First-principles data

KZn4P3 (space group #123) / r²SCAN / volume of the unit cell (Z = 1) 160.1 Å³
NbC (space group P-6m2) / r²SCAN / conventional cell volume (2 atoms) 23.30 Å³ / volume per atom 11.65 Å³
Al3PAsSb (space group Cm) / PBEsol / volume of the conventional unit cell 287.5 Å³ / number of atoms in the cell 12 / volume per atom 23.96 Å³
In4AlN5 (space group #166) / SevenNet-l3i5 (machine-learned potential) / volume of the unit cell (hexagonal axes) 363.7 Å³ / number of formula units Z 3 / volume per atom 12.12 Å³
In5Al2Sb7 (space group #119) / PBEsol / unit cell volume 925.0 Å³ / number of formula units Z 2 / volume per atom 33.04 Å³
Cr2SiO4 (space group Fddd) / PBEsol (remark: it relaxed far from the starting structure) / volume of the conventional unit cell 591.9 Å³ / number of atoms in the cell 56
In4GaSb5 (space group #119) / PET-OMAD-S (machine-learned potential) / unit cell volume 667.1 Å³ / number of formula units Z 2 / volume per atom 33.35 Å³
ZnInPTe (space group #160) / BLYP / cell volume (hexagonal axes, Z = 3) 361.8 Å³ / volume per atom 30.15 Å³
zinc-blende mercuric selenide / PBEsol / volume of the unit cell 232.2 Å³ / number of formula units Z 4
La4Ga3Al (space group #25) / PBEsol / unit cell volume 214.6 Å³ / number of formula units Z 1
AlBP2 (space group #115) / r²SCAN / unit cell volume 63.35 Å³ / number of formula units Z 1
IrAg2CuAl4 (space group #156) / vdW-DF3-opt2 / unit cell volume 126.4 Å³ / number of formula units Z 1